Calculated properties

## Tl₂Cd₃Se₄ (Pmc2₁)
r2SCAN+rVV10 results
unit cell volume (18 atoms): 529.7 Å³

## SrCaMoTe₄ (P2/m)
r2SCAN results
unit cell volume (56 atoms): 1808 Å³

## CsCuZrTe₃ (Cmcm)
PBE results
unit cell volume (Z = 4): 800.9 Å³

## LiBa₄B₃N₆ (Im3̄m)
r2SCAN results
unit cell volume: 484.2 Å³
number of atoms in the cell: 28
volume per atom: 17.29 Å³

## CaLi₂Zn₂ (I4/mmm)
HSE06 results
unit cell volume (10 atoms): 210.3 Å³

## HfPt₂S₆ (C2/m)
rVV10 results
unit cell volume (Z = 2): 380.1 Å³
volume per atom: 21.12 Å³

## LiNbS₃ (R3c)
PET-MAD-S 1.6 (machine-learned potential) results
unit cell volume (hexagonal axes): 580.6 Å³
number of atoms in the cell: 30
volume per atom: 19.35 Å³

## Hf₂In₄Ga (P4/mbm)
r2SCAN results
unit cell volume (Z = 2): 311.1 Å³

## LaZn₂AlAs (P4/nmm)
PBE results
unit cell volume (10 atoms): 207.4 Å³

## CdZnTe2 (P3m1)
MACE-MPA-0 (machine-learned potential) results
unit cell volume: 133.0 Å³
number of formula units Z: 1

## Cs₂GeCl₆ (Fm3̄m)
PBEsol results
unit cell volume: 1063 Å³
number of atoms in the cell: 36

## Rb₃TaCO₈ (Cm)
PET-MAD-S 1.6 (machine-learned potential) results
unit cell volume: 451.2 Å³
number of formula units Z: 2

## Y₂CuP₂I (R3m)
r2SCAN+rVV10 results
unit cell volume (hexagonal axes, 18 atoms): 424.6 Å³

## Li2CdZnP2 (R3m)
LDA results
unit cell volume (hexagonal axes): 295.7 Å³
number of formula units Z: 3

## LiPd₂Sn (Fm3̄m)
LDA results
unit cell volume: 238.2 Å³
number of formula units Z: 4

## VTiCN (P2/m)
AM05 results
unit cell volume (8 atoms): 72.40 Å³

## BaSrAg2Sb2 (P-3m1)
HSE06 results
unit cell volume (6 atoms): 181.5 Å³
volume per atom: 30.25 Å³

## PbSb2O6-type SrSb2O6 (P-31m)
r2SCAN results
unit cell volume: 131.0 Å³
number of atoms in the cell: 9
volume per atom: 14.55 Å³

## trigonal PtBi₂ (P31m)
PBEsol results
unit cell volume: 229.9 Å³
number of atoms in the cell: 9

## CoIr₂Si₆ (P3̄m1)
SCAN results
unit cell volume: 127.7 Å³
number of formula units Z: 1

## SrWO4 (I-42m)
HSE06 results
unit cell volume: 198.4 Å³
number of formula units Z: 2

## ordered WS₀.₅Se₁.₅ (P3m1)
r2SCAN+D3(BJ) results
unit cell volume (6 atoms): 119.0 Å³

## TiMoCoAl (Pmmm)
EAM (force field) results
remark: doubtful: it relaxed to a cell whose proportions differ from the given one's by over 8%
unit cell volume (Z = 1): 62.42 Å³

## Mg6ZnGa2 (P-62m)
LDA results
unit cell volume: 173.2 Å³
number of formula units Z: 1
volume per atom: 19.24 Å³